Q: What does r2SCAN give for monoclinic BaTiAs2O8 (C2/m, #12)?
A: The m*_DOS (electrons) is 2.7 m0, the effective density of states for electrons at T = 300 K is 1.1e+20 cm^-3, the energy distance from the lowest conduction band to the next is 0.41 eV, the valence-band hole effective mass is 2.5 m0, the hole DOS mass m_dh is 6.0 m0 and the N_V (300 K) is 3.7e+20 cm^-3.

Task: estimate the r2SCAN result for monoclinic CuHo2B4O10 (P21/c, #14).
Answer: m*_DOS (electrons) 10 m0, effective density of states for electrons at T = 300 K 8.4e+20 cm^-3, gap to the next-higher conduction band in the same spin channel 0.00 eV, separation between the spin-up and spin-down conduction band minima 3.59 eV, valence-band hole effective mass 35 m0 and hole DOS mass m_dh 13 m0

Q: What does r2SCAN+rVV10 give for C14H4Cl2N2O6 (P21/c)?
A: The m*_DOS (electrons) is 8.5 m0, the effective density of states for electrons at T = 300 K is 6.2e+20 cm^-3, the energy distance from the lowest conduction band to the next is 0.00 eV, the valence-band hole effective mass is 8.6 m0, the hole DOS mass m_dh is 15 m0 and the N_V (300 K) is 1.5e+21 cm^-3.

Q: What does r2SCAN give for triclinic SnBeK2F6 (P1, #1)?
A: The m*_DOS (electrons) is 2.5 m0, the effective density of states for electrons at T = 300 K is 9.6e+19 cm^-3, the energy distance from the lowest conduction band to the next is 0.78 eV, the valence-band hole effective mass is 4.1 m0, the hole DOS mass m_dh is 5.4 m0 and the N_V (300 K) is 3.2e+20 cm^-3.

Task: estimate the r2SCAN+rVV10 result for Rb2LaYTe4 (P2/m).
Answer: m*_DOS (electrons) 0.94 m0, effective density of states for electrons at T = 300 K 2.3e+19 cm^-3, energy distance from the lowest conduction band to the next 0.04 eV, valence-band hole effective mass 0.67 m0, hole DOS mass m_dh 1.1 m0 and N_V (300 K) 2.8e+19 cm^-3

Q: What does r2SCAN+rVV10 give for orthorhombic C5H4N2O2 (Pnma, #62)?
A: The m*_DOS (electrons) is 3.0 m0, the effective density of states for electrons at T = 300 K is 1.3e+20 cm^-3, the energy distance from the lowest conduction band to the next is 0.00 eV, the valence-band hole effective mass is 3.5 m0, the hole DOS mass m_dh is 7.1 m0 and the N_V (300 K) is 4.7e+20 cm^-3.

Task: estimate the r2SCAN+rVV10 result for Na3LiI4 (Cmmm).
Answer: m*_DOS (electrons) 0.29 m0, effective density of states for electrons at T = 300 K 3.9e+18 cm^-3, energy distance from the lowest conduction band to the next 0.52 eV, valence-band hole effective mass 1.6 m0, hole DOS mass m_dh 4.5 m0 and N_V (300 K) 2.4e+20 cm^-3

Q: What does r2SCAN give for orthorhombic NaBO4H4 (P212121, #19)?
A: The m*_DOS (electrons) is 0.54 m0, the effective density of states for electrons at T = 300 K is 9.9e+18 cm^-3, the energy distance from the lowest conduction band to the next is 1.38 eV, the valence-band hole effective mass is 12 m0, the hole DOS mass m_dh is 17 m0 and the N_V (300 K) is 1.8e+21 cm^-3.

Q: What does r2SCAN+rVV10 give for monoclinic C5H12ClN (P21/c, #14)?
A: The m*_DOS (electrons) is 9.0 m0, the effective density of states for electrons at T = 300 K is 6.8e+20 cm^-3, the energy distance from the lowest conduction band to the next is 0.00 eV, the valence-band hole effective mass is 8.9 m0, the hole DOS mass m_dh is 15 m0 and the N_V (300 K) is 1.4e+21 cm^-3.

Task: estimate the r2SCAN+rVV10 result for vacancy-ordered double perovskite Rb2PdCl6 (Fm-3m).
Answer: m*_DOS (electrons) 1.4 m0, effective density of states for electrons at T = 300 K 4.3e+19 cm^-3, energy distance from the lowest conduction band to the next 0.78 eV, valence-band hole effective mass 1.9 m0, hole DOS mass m_dh 7.4 m0 and N_V (300 K) 5.1e+20 cm^-3

Q: What does r2SCAN+rVV10 give for PdN2F2 (C2/m)?
A: The m*_DOS (electrons) is 20 m0, the effective density of states for electrons at T = 300 K is 2.3e+21 cm^-3, the energy distance from the lowest conduction band to the next is 2.71 eV, the valence-band hole effective mass is 3.4 m0, the hole DOS mass m_dh is 4.9 m0 and the N_V (300 K) is 2.7e+20 cm^-3.

Task: estimate the r2SCAN+U result for rhombohedral RuNi2NaO6 (R3, #146).
Answer: m*_DOS (electrons) 6.7 m0, effective density of states for electrons at T = 300 K 4.3e+20 cm^-3, gap to the next-higher conduction band in the same spin channel 0.14 eV, separation between the spin-up and spin-down conduction band minima 0.70 eV, valence-band hole effective mass 9.2 m0 and hole DOS mass m_dh 16 m0

Q: What does r2SCAN give for triclinic Al2O3 (P1, #1)?
A: The m*_DOS (electrons) is 0.47 m0, the effective density of states for electrons at T = 300 K is 8e+18 cm^-3, the energy distance from the lowest conduction band to the next is 1.72 eV, the valence-band hole effective mass is 7.0 m0, the hole DOS mass m_dh is 10 m0 and the N_V (300 K) is 8.4e+20 cm^-3.

Task: estimate the r2SCAN result for monoclinic Ga2CaS4 (P21/c, #14).
Answer: m*_DOS (electrons) 1.2 m0, effective density of states for electrons at T = 300 K 3.2e+19 cm^-3, energy distance from the lowest conduction band to the next 0.00 eV, valence-band hole effective mass 3.3 m0, hole DOS mass m_dh 3.3 m0 and N_V (300 K) 1.5e+20 cm^-3

Task: estimate the r2SCAN+U result for monoclinic MoHoSr2O6 (P21/c, #14).
Answer: m*_DOS (electrons) 1.7 m0, effective density of states for electrons at T = 300 K 5.5e+19 cm^-3, gap to the next-higher conduction band in the same spin channel 0.00 eV, separation between the spin-up and spin-down conduction band minima 0.51 eV, valence-band hole effective mass 4.9 m0 and hole DOS mass m_dh 4.4 m0

Task: estimate the r2SCAN+rVV10 result for orthorhombic NiTaRb2S4 (Fddd, #70).
Answer: m*_DOS (electrons) 6.6 m0, effective density of states for electrons at T = 300 K 4.2e+20 cm^-3, gap to the next-higher conduction band in the same spin channel 0.00 eV, separation between the spin-up and spin-down conduction band minima 1.37 eV, valence-band hole effective mass 10 m0 and hole DOS mass m_dh 8.1 m0

Task: estimate the r2SCAN result for monoclinic LuCaF5 (C2/c, #15).
Answer: m*_DOS (electrons) 0.72 m0, effective density of states for electrons at T = 300 K 1.5e+19 cm^-3, energy distance from the lowest conduction band to the next 0.70 eV, valence-band hole effective mass 23 m0, hole DOS mass m_dh 21 m0 and N_V (300 K) 2.4e+21 cm^-3

Q: What does r2SCAN give for defect chalcopyrite HgAl2Se4 (I-4)?
A: The m*_DOS (electrons) is 0.21 m0, the effective density of states for electrons at T = 300 K is 2.4e+18 cm^-3, the energy distance from the lowest conduction band to the next is 1.65 eV, the valence-band hole effective mass is 1.6 m0, the hole DOS mass m_dh is 6.0 m0 and the N_V (300 K) is 3.7e+20 cm^-3.

Q: What does r2SCAN+rVV10 give for orthorhombic HgTl2Cl4 (Pbam, #55)?
A: The m*_DOS (electrons) is 1.3 m0, the effective density of states for electrons at T = 300 K is 3.5e+19 cm^-3, the energy distance from the lowest conduction band to the next is 0.27 eV, the valence-band hole effective mass is 1.3 m0, the hole DOS mass m_dh is 1.4 m0 and the N_V (300 K) is 4.1e+19 cm^-3.

Q: What does r2SCAN+rVV10 give for Cs3RbAu2P2 (Pm)?
A: The m*_DOS (electrons) is 0.39 m0, the effective density of states for electrons at T = 300 K is 6.1e+18 cm^-3, the energy distance from the lowest conduction band to the next is 0.73 eV, the valence-band hole effective mass is 1.3 m0, the hole DOS mass m_dh is 1.3 m0 and the N_V (300 K) is 3.9e+19 cm^-3.

Q: What does r2SCAN give for orthorhombic ZnCaP14 (Pnma, #62)?
A: The m*_DOS (electrons) is 3.8 m0, the effective density of states for electrons at T = 300 K is 1.8e+20 cm^-3, the energy distance from the lowest conduction band to the next is 0.00 eV, the valence-band hole effective mass is 2.2 m0, the hole DOS mass m_dh is 1.8 m0 and the N_V (300 K) is 5.9e+19 cm^-3.

Task: estimate the r2SCAN result for trigonal CaBa3P2N6 (P-3m1, #164).
Answer: m*_DOS (electrons) 0.52 m0, effective density of states for electrons at T = 300 K 9.4e+18 cm^-3, energy distance from the lowest conduction band to the next 1.62 eV, valence-band hole effective mass 1.0 m0, hole DOS mass m_dh 1.6 m0 and N_V (300 K) 5.1e+19 cm^-3

Task: estimate the r2SCAN+rVV10 result for Ag3Br2Cl (P3m1).
Answer: m*_DOS (electrons) 0.27 m0, effective density of states for electrons at T = 300 K 3.4e+18 cm^-3, energy distance from the lowest conduction band to the next 1.72 eV, valence-band hole effective mass 1.4 m0, hole DOS mass m_dh 2.6 m0 and N_V (300 K) 1.1e+20 cm^-3

Q: What does r2SCAN give for rhombohedral BiTmSr2O6 (R-3, #148)?
A: The m*_DOS (electrons) is 0.61 m0, the effective density of states for electrons at T = 300 K is 1.2e+19 cm^-3 and the energy distance from the lowest conduction band to the next is 3.43 eV.